| formula | space group | case | theory | phonon frequency at 50% of cumulative κ<sub>lat</sub> (grain size 100 nm) [cm^-1] | phonon frequency at 90% of cumulative κ<sub>lat</sub> (grain size 100 nm) [cm^-1] |
|---|---|---|---|---|---|
| Ba<sub>3</sub>TiSn<sub>2</sub>O<sub>9</sub> | P-3m1 | at 300 kelvin | DFT (r2SCAN) | 91 | 266 |
| copper(III) fluoride (CuF<sub>3</sub>) | P6<sub>3</sub>22 | at 300 kelvin | DFT (r2SCAN) | 111 | 238 |
| ordered Hf<sub>0.5</sub>Ti<sub>0.5</sub>S<sub>3</sub> | Pm | at 300 kelvin | r²SCAN+rVV10 | 75 | 167 |
| weberite strontium pyroantimonate | - | at 600 kelvin | DFT (r2SCAN) | 85 | 384 |
| CoSnO3 | R3c | at 600 K | r²SCAN+U | 93 | 226 |
| ZnIn<sub>2</sub>SeS<sub>3</sub> | P1 | at 300 kelvin | r²SCAN+rVV10 | 45 | 83 |
| Cu<sub>2</sub>GaCrO<sub>4</sub> | P-3m1 | at 300 kelvin | r²SCAN+U | 143 | 300 |
| ordered Hg<sub>0.5</sub>Cd<sub>0.5</sub>Se | P3m1 | at 300 kelvin | r²SCAN+rVV10 | 42 | 99 |
| ZnTiTeO<sub>6</sub> | P-31c | at 600 kelvin | DFT (r2SCAN) | 85 | 403 |
| MnZrSe4 | C2/m | at 300 K | r²SCAN+rVV10 | 49 | 131 |
| Hg₂Ge₂As₃P | C2, No. 5 | at a temperature of 300 K | r²SCAN+rVV10 | 43 | 117 |
| low-temperature 2H-barium manganite | - | at 300 kelvin | r²SCAN+U | 230 | 427 |